HSE06+D3 predicts that PF3 (Ama2) (at 2 GPa) has a longest P–neighbour distance in the first coordination sphere of 1.580 angstrom and a change in cell volume of -16.78 %.